DFT results

Crystal & Space group & System & Functional & Result \\
\hline
BaHfPt & P4/nmm & - & r2SCAN & main component V$_{zz}$ of the EFG tensor at Ba -6.20 ×10²¹ V/m²; asymmetry parameter of the electric field gradient at Ba 0.00; modulus of the barium nuclear quadrupole coupling e²Qq/h 35.4 MHz; highest nuclear quadrupole resonance frequency of barium 17.7 MHz; asymmetry parameter of the electric field gradient at Hf 0.00 \\
CuGa2 on Ge(111) & - & - & r2SCAN & interface energy 0.64 J/m^2 \\
Mn$_{2}$Sb$_{3}$O$_{5}$I$_{3}$ & P-1 & 121Sb Mössbauer spectrum & r2SCAN+rVV10 & average isomer shift relative to InSb -4.24 mm/s \\
La4Bi2O & I4/mmm & - & r2SCAN+rVV10 & mean imaginary part of the interband dielectric function from 800 to 2500 nm 22 \\
PtS & P42/m & +0.75% biaxial strain in the (001) plane & SevenNet-l3i5 (machine-learned potential) & frequency of the lowest Γ-point optical mode (negative values denote imaginary frequencies) 71.58 cm⁻¹ \\
La$_{3}$Zn$_{3}$SiGe$_{2}$ & R32 & - & r2SCAN & density of states N(E) averaged over approximately E$_{F}$ ± 0.4 eV 0.584 states/eV per atom; ω$_{max}$(Γ) of the simulation cell 321.9 cm⁻¹; formation energy referenced to the P-6m2 phases of LaZnSi and LaZnGe -0.814 meV atom⁻¹ \\
YAgAu & P4/nmm & - & r2SCAN & main component V$_{zz}$ of the EFG tensor at Y 0.63 ×10²¹ V/m²; asymmetry parameter of the electric field gradient at Y 0.00; asymmetry parameter of the electric field gradient at Ag 0.00 \\
Mg2In2Se5 & P-3m1 & Mg on In's site, in the growth that favours it most & r2SCAN+rVV10 with HSE06 band edges & formation energy at the VBM for charge state +1 0.57 eV; formation energy at the VBM for charge state 0 0.60 eV; formation energy at the VBM for charge state -1 1.06 eV \\